AcNiOsO6 (P312)
functional: r²SCAN+U
oxygen electric field gradient (Vzz): 4.17 ×10²¹ V/m²
EFG asymmetry parameter η at the O site: 0.72
magnitude of the O quadrupole coupling constant: 2.58 MHz
highest nuclear quadrupole resonance frequency of oxygen: 0.716 MHz

orthorhombic Al3BaCu2 (Cmcm, no. 63)
functional: r2SCAN
barium electric field gradient (Vzz): -10.5 ×10²¹ V/m²
EFG asymmetry parameter η at the Ba site: 0.03
magnitude of the Ba quadrupole coupling constant: 59.7 MHz
highest nuclear quadrupole resonance frequency of barium: 29.8 MHz
copper electric field gradient (Vzz): -1.76 ×10²¹ V/m²
EFG asymmetry parameter η at the Cu site: 0.38

orthorhombic AgBiF2Se (Cmcm, no. 63)
functional: r2SCAN
selenium electric field gradient (Vzz): 8.67 ×10²¹ V/m²
EFG asymmetry parameter η at the Se site: 0.93
fluorine electric field gradient (Vzz): 4.41 ×10²¹ V/m²
EFG asymmetry parameter η at the F site: 0.90

Cu2CdO3 (Pmmn)
functional: r²SCAN+U
copper electric field gradient (Vzz): -7.21 ×10²¹ V/m²
EFG asymmetry parameter η at the Cu site: 0.42
magnitude of the Cu quadrupole coupling constant: 38.4 MHz
highest nuclear quadrupole resonance frequency of copper: 19.7 MHz
cadmium electric field gradient (Vzz): -8.99 ×10²¹ V/m²
EFG asymmetry parameter η at the Cd site: 0.47

monoclinic Ba3C4Rh (C2/m, no. 12)
functional: r2SCAN
rhodium electric field gradient (Vzz): -24.5 ×10²¹ V/m²
EFG asymmetry parameter η at the Rh site: 0.14

monoclinic F4K2O2W (C2/m, no. 12)
functional: r2SCAN
potassium electric field gradient (Vzz): 0.66 ×10²¹ V/m²
EFG asymmetry parameter η at the K site: 0.16
magnitude of the K quadrupole coupling constant: 0.958 MHz
highest nuclear quadrupole resonance frequency of potassium: 0.481 MHz
tungsten electric field gradient (Vzz): -102 ×10²¹ V/m²
EFG asymmetry parameter η at the W site: 0.06

tetragonal Al3La4Zn (P4/mmm, no. 123)
functional: r2SCAN
zinc electric field gradient (Vzz): 0.89 ×10²¹ V/m²
EFG asymmetry parameter η at the Zn site: 0.00
magnitude of the Zn quadrupole coupling constant: 2.62 MHz
highest nuclear quadrupole resonance frequency of zinc: 0.785 MHz

trigonal Ba3CaO9Tc2 (P-3m1, no. 164)
functional: r2SCAN
calcium electric field gradient (Vzz): -1.04 ×10²¹ V/m²
EFG asymmetry parameter η at the Ca site: 0.54
magnitude of the Ca quadrupole coupling constant: 1.02 MHz
highest nuclear quadrupole resonance frequency of calcium: 0.213 MHz
technetium electric field gradient (Vzz): 4.52 ×10²¹ V/m²
EFG asymmetry parameter η at the Tc site: 0.17

monoclinic Rb3SbTe6Y2 (C2/m, no. 12)
functional: r²SCAN+rVV10
yttrium electric field gradient (Vzz): 1.00 ×10²¹ V/m²
EFG asymmetry parameter η at the Y site: 0.01
antimony electric field gradient (Vzz): -3.13 ×10²¹ V/m²
EFG asymmetry parameter η at the Sb site: 0.01
magnitude of the Sb quadrupole coupling constant: 41.1 MHz
highest nuclear quadrupole resonance frequency of antimony: 12.3 MHz

tetragonal AlCuO6Te (P4_2nm, no. 102)
functional: r2SCAN
copper electric field gradient (Vzz): 0.45 ×10²¹ V/m²
EFG asymmetry parameter η at the Cu site: 0.54
magnitude of the Cu quadrupole coupling constant: 2.38 MHz
highest nuclear quadrupole resonance frequency of copper: 1.24 MHz
aluminum electric field gradient (Vzz): -0.81 ×10²¹ V/m²
EFG asymmetry parameter η at the Al site: 0.12

monoclinic Ca3Pt4Y2 (P2_1/c, no. 14)
functional: r2SCAN
yttrium electric field gradient (Vzz): 3.12 ×10²¹ V/m²
EFG asymmetry parameter η at the Y site: 0.22

LiBaGaF6 (P312)
functional: r2SCAN
lithium electric field gradient (Vzz): 0.00 ×10²¹ V/m²
barium electric field gradient (Vzz): -9.13 ×10²¹ V/m²
EFG asymmetry parameter η at the Ba site: 0.00
magnitude of the Ba quadrupole coupling constant: 52.1 MHz
highest nuclear quadrupole resonance frequency of barium: 26.0 MHz
gallium electric field gradient (Vzz): -0.23 ×10²¹ V/m²